First-principles data

Within r2SCAN, Rb2BaP4O12 (I-4) is found to have a zz component of the Rb electric-field-gradient tensor in its principal axis system of -4.01 ×10²¹ V/m², a Rb-site field-gradient asymmetry parameter of 0.28, a size of the Rb NMR quadrupolar coupling C_Q of 13.0 MHz, a highest pure quadrupole resonance frequency of rubidium of 6.56 MHz, a zz component of the Ba electric-field-gradient tensor in its principal axis system of -3.97 ×10²¹ V/m² and a Ba-site field-gradient asymmetry parameter of 0.00.